First-principles data

When YRh2Si4 in #62 is calculated with r2SCAN, the ΔE_f is -0.8 eV atom⁻¹.
We ran HSE06 on the (0001) surface of Fe in R-3m (13.5 Å film) (remark: doubtful: it includes the strain energy of another functional's geometry) and found that its surface energy σ is 2.8 J m⁻². In the lab, Fe (Im-3m) shows a mean surface energy of 2.1 J/m² (generally measured just below the melting point).
When conduction-band electrons in CuInMo2O8 in #15 is calculated with HSE06 + SOC, the (PF/τ)_max (300 K) is 10 ×10¹⁰ W/(m K² s), the (PF/τ)_max (600 K) is 21 ×10¹⁰ W/(m K² s) and the (PF/τ)_max (900 K) is 27 ×10¹⁰ W/(m K² s).
We ran r2SCAN on the 193Ir Mössbauer spectrum of Ti2MnNiIr2Ga2 in P-4m2 and found that its average Mössbauer isomer shift (IS) referenced to iridium metal is 0.68 mm/s.
We ran r2SCAN+rVV10 on HgH2SCl2 in #36 and found that its absolute value of the nuclear quadrupole coupling constant of sulfur is 17.1 MHz, its highest pure quadrupole resonance frequency of sulfur is 9.59 MHz, its electric field gradient V_zz at Cl is 9.70 ×10²¹ V/m², its η_Q(Cl) is 0.76, its absolute value of the nuclear quadrupole coupling constant of chlorine is 19.2 MHz and its highest pure quadrupole resonance frequency of chlorine is 10.5 MHz.
When Cu2HgSiTe4(110) [I-42m] on SiO2(10-11) [P3_221], lattice match 2 is calculated with r2SCAN+rVV10, the minimum atom–atom distance between film and substrate is 1.67 Å.
We ran HISS+SOC on BaZnOTe in #156 and found that its frequency of the lowest Γ-point optical mode (negative values denote imaginary frequencies) is 69.75 1/cm.
We ran PBEsol on Ti2TaMoCo12 in Fmm2 and found that its longest Ti bond length in the first coordination shell is 2.581 Å.